Calculated properties

compound, symmetry, system, method, remark, result
Rb₂PdH₄, P4₂/mnm, "(201) surface plane, top layer H, then half a layer of Rb, H and Pd, from the bulk band edges", r²SCAN, -, surface ionization energy 4.62 eV
NbSbF10, P-1, "(001) surface, ending in F over F and F, from the bulk band edges", HSE06, -, surface ionization energy 11.92 eV
Sr₂HfS₄, Pbam, "(010) surface plane, top layer Sr, then S, from the bulk band edges", HSE06, -, surface ionization energy 5.45 eV
SrCu₂GeS₄, P3₂21, "(101̄0) surface plane, top layer S, then Ge, from the bulk band edges", HSE06, -, surface ionization energy 5.51 eV
Nb₂S₉, P1̄, "(101̄) surface plane, top layer S, then S, S, S, S, S and 2 S, from the bulk band edges", r2SCAN+rVV10, -, surface ionization energy 5.27 eV
Zn2Sc2O5, R3m, "(11-20) surface, ending in Zn2Sc2O5 over Zn2Sc2O5, from the bulk band edges", r²SCAN, -, surface ionization energy 5.35 eV
BeSnAsP, I2₁2₁2₁, "(010) surface plane, top layer As, then half a layer of P and Be₂Sn₂, from the bulk band edges", r²SCAN, -, surface ionization energy 5.09 eV
2H delafossite silver aluminate, -, "(213̄0) surface plane, top layer AgO₂, then 2 Al, from the bulk band edges", HSE06, -, surface ionization energy 5.93 eV
InO, I4/mmm, "(100) surface, ending in InO over InO, from the bulk band edges", HSE06, -, surface ionization energy 5.24 eV
ordered Mg₀.₅Zn₀.₅Se, R3m, "(101̄4) surface plane, top layer half a layer of MgZn, then 2 Se, from the bulk band edges", r2SCAN+rVV10, -, surface ionization energy 6.00 eV
SrZn2F6, C2/m, "(010) surface, 6.0 Å film", PBEsol, -, surface ionization energy 7.22 eV
TlSnPS₄, Pna2₁, "(110) surface plane, top layer Tl, then S, from the bulk band edges", r2SCAN+rVV10, -, surface ionization energy 5.12 eV
In4GeSb2Te, I-42m, "(110) surface, ending in half a plane of Sb over In, from the bulk band edges", HSE06, -, surface ionization energy 5.29 eV
Ni₃CoO₄, I4/mmm, (100) surface plane, r²SCAN, -, surface ionization energy 4.10 eV
Ni₃Sn(PO₄)₄, Pm, "(010) surface plane, top layer O, then O and NiSnP₂O₄, from the bulk band edges", HSE06, -, surface ionization energy 8.44 eV
zircon-type thulium vanadate, -, "(110) surface plane, top layer 2 O, then TmV, from the bulk band edges", HSE06, 4f levels left out, surface ionization energy 9.03 eV
barium zirconate (BaZrO₃), I4/mcm, "(110) surface plane, top layer ZrO₂, then BaO, from the bulk band edges", r²SCAN, -, surface ionization energy 5.70 eV
NaGeTaO₅, C2/c, (110) surface plane, r²SCAN, -, surface ionization energy 6.99 eV
RbCl₃, P1̄, "(100) surface plane, 5.5 Å thin film", HSE12s, -, surface ionization energy 8.06 eV
copper(II) tetrafluoroborate (Cu(BF₄)₂), C2/m, "(110) surface plane, top layer F, then F and B, from the bulk band edges", HSE06, -, surface ionization energy 11.10 eV
germanium dioxide (GeO₂), -, "(001) film, thickness of about 10 Å, with substitution of the outermost O by S", HSE06, -, ionization potential 5.69 eV
ordered In₀.₆Al₀.₄P₀.₆As₀.₄, Imm2, "(100) surface plane, 6.1 Å thin film", sX-LDA, -, surface ionization energy 5.50 eV
YSnF₇, P2₁/c, "(100) surface plane, top layer F, then F, from the bulk band edges", HSE06, -, surface ionization energy 12.23 eV
LiPtSbS3, P212121, (010) surface, r2SCAN+rVV10, -, surface ionization energy 5.06 eV